Q: What does r2SCAN+rVV10 give for FeIn₂Se₄ (No. 121) (T = 300 K)?
A: The lattice thermal conductivity is 5.3 W/(m K), the isotopically pure lattice thermal conductivity is 5.4 W/(m K), the lattice thermal conductivity in 100 nm grains is 3.0 W/(m K), the lattice thermal diffusivity is 3.6 mm²/s, the isochoric heat capacity is 1.45 MJ/(m³ K) and the heat capacity weighted anharmonic linewidth percent of frequency is 1.1.

Task: estimate the r²SCAN result for SrCa₄P₈ (No. 12) (T = 600 K).
Answer: lattice thermal conductivity 2.1 W/(m K), isotopically pure lattice thermal conductivity 2.2 W/(m K), lattice thermal conductivity in 100 nm grains 1.7 W/(m K), lattice thermal diffusivity 1.2 mm²/s, isochoric heat capacity 1.74 MJ/(m³ K) and heat capacity weighted anharmonic linewidth percent of frequency 2.3

Task: estimate the r2SCAN+U result for MnO(SeO4) (C2/c) (at 600 K).
Answer: lattice thermal conductivity 4.0 W/(m K), isotopically pure lattice thermal conductivity 4.0 W/(m K), lattice thermal conductivity in 100 nm grains 3.4 W/(m K), lattice thermal diffusivity 1.3 mm²/s, isochoric heat capacity 3.11 MJ/(m³ K) and heat capacity weighted anharmonic linewidth percent of frequency 3.9

Task: estimate the r2SCAN+U result for Ca3Mn2Si4O14 (C2/c) (at 300 K).
Answer: lattice thermal conductivity 2.0 W/(m K), isotopically pure lattice thermal conductivity 2.0 W/(m K), lattice thermal conductivity in 100 nm grains 1.8 W/(m K), lattice thermal diffusivity 0.83 mm²/s, isochoric heat capacity 2.39 MJ/(m³ K) and heat capacity weighted anharmonic linewidth percent of frequency 2.8